Computed values

hBN with C on B(1,2) N(0,1) and O on N(0,2) and Be on B(1,1) at (−0.5, 0)% strain | HSE06 | ZPL energy 3.632 eV | Huang-Rhys (HR) factor S 1.49 | Stark dipole Δμ 3.43 D | triplet excitation energy 3.03 eV
[OV]⁰ point defect in the 3C polytype of SiC at (+0.8, −1.2, 0) percent strain | ΔSCF r2SCAN | ZPL energy 1.147 eV